formula & symmetry & method & remark & result \\
\hline
Pd2HgCu3 & P4/mmm & DFT-PBEsol & - & unit cell volume 82.94 Å³; number of atoms in the cell 6 \\
SrPbNb2O6 & P4/mmm & MACE-MPA-0 (machine-learned potential) & - & volume of the conventional unit cell (Z = 1) 137.4 Å³ \\
Li4TiS4 & I222 & r2SCAN+rVV10 & - & unit cell volume (Z = 6) 1045 Å³; volume per atom 19.35 Å³ \\
BeMg3TeS3 & R3m & PET-MAD-S 1.6 (machine-learned potential) & - & unit cell volume (hexagonal axes, Z = 3) 543.8 Å³ \\
HfSi5C6 & P3m1 & GFN1-xTB (tight binding) & - & unit cell volume 145.1 Å³; number of formula units Z 1 \\
CdCo2O3 & I-4m2 & DFT-PBE & not the ground state & volume of the unit cell (12 atoms) 159.2 Å³ \\
Li6O2ClBr & P4/mmm & DFT (LDA) & - & cell volume V 114.7 Å³; number of atoms in the cell 10 \\
Mn5Al2C3 & R-3m & PET-OMat-S (machine-learned potential) & - & volume of the conventional unit cell (hexagonal axes, Z = 3) 318.7 Å³ \\
SnTe & P213 & r2SCAN+rVV10 & - & unit cell volume 2101 Å³; number of atoms in the cell 64; volume per atom 32.83 Å³ \\
InS & I4/mmm & DFT-HSE06 & - & unit cell volume (Z = 4) 177.8 Å³; volume per atom 22.22 Å³ \\
gamma′-Pt3Al & - & DFT-PBEsol & - & conventional cell volume (Z = 1) 58.09 Å³ \\
RbTlS & P3m1 & DFT-PBEsol & - & conventional cell volume 99.72 Å³; number of atoms in the cell 3 \\
SiGe & Fmmm & DFT-PBEsol & - & conventional cell volume 268.3 Å³; number of formula units Z 8; volume per atom 16.77 Å³ \\
Cs2KScF6 & Fm-3m & DFT-HSE06 & - & unit-cell volume (Z = 4) 794.0 Å³ \\
Li2SiO3 & Cmc21 & MACE-MPA-0 (machine-learned potential) & - & volume of the unit cell (Z = 4) 245.8 Å³; volume per atom 10.24 Å³ \\
Ba3ZrTi2O9 & Amm2 & TPSS & - & unit cell volume (Z = 2) 413.1 Å³; volume per atom 13.77 Å³ \\
HfSiO4 & C2 & SevenNet-l3i5 (machine-learned potential) & - & volume of the conventional unit cell 491.2 Å³; number of atoms in the cell 24; volume per atom 20.47 Å³ \\
Ag3AmS3 & R-3 & DFT-r2SCAN & - & cell volume (hexagonal axes) 924.4 Å³; number of atoms in the cell 42 \\
Ag2CuSeO4 & Fmmm & r2SCAN+rVV10 & - & volume of the unit cell 427.5 Å³; number of formula units Z 4 \\
Cd2ZnS3 & C2 & DFT-r2SCAN & - & cell volume V (Z = 4) 558.1 Å³ \\
ordered W0.8Mo0.2C & Amm2 & DFT-r2SCAN & - & volume of the unit cell 208.0 Å³; number of atoms in the cell 20 \\
Bi2SbSe4 & Imma & PET-OMat-S (machine-learned potential) & - & volume of the unit cell (28 atoms) 845.4 Å³; volume per atom 30.19 Å³ \\
TiMnRhPt & F-43m & DFT-r2SCAN & - & unit-cell volume 237.9 Å³; number of formula units Z 4; volume per atom 14.87 Å³ \\
RbLiTeBr6 & P312 & HISS & - & unit cell volume 330.7 Å³; number of atoms in the cell 9; volume per atom 36.75 Å³ \\